DFT results

According to r²SCAN+rVV10, monoclinic potassium lithium thorium telluride K2Li2ThTe4 [C2/m] has a theoretical bandgap of 1.8 eV. According to HSEsol, rhombohedral tellurium disulfide [R-3m] (+3.6% uniaxial strain along [11-20], other dimensions held) has a theoretical bandgap of 0.4 eV.